Computed values

* intermetallic BaSr2Mg (space group C2/m), neutral Sr_Ba defect, supercell size: 32 atoms, reference: pure elements: r2SCAN+SOC (remark: doubtful: it includes the strain energy of another functional's geometry) energy of formation 0.1 eV
* Ti2WMoTe8 (titanium tungsten molybdenum telluride) (space group P-6m2), neutral Vac_Mo defect, supercell size: 48 atoms, reference: pure elements: MS-PBEl (remark: doubtful: it includes the strain energy of another functional's geometry) energy of formation 3.2 eV
* InGa5P6 (indium gallium phosphide) (space group P-4m2), neutral In_Ga defect (site 3 of 3), supercell size: 24 atoms, reference: pure elements: r²SCAN energy of formation 0.5 eV
* Cu4GaGe (copper gallium germanide) (space group C2/m), neutral Vac_Ga defect, supercell size: 24 atoms, reference: pure elements: r2SCAN+D3(BJ)-ATM+SOC (remark: doubtful: it includes the strain energy of another functional's geometry) energy of formation 1.6 eV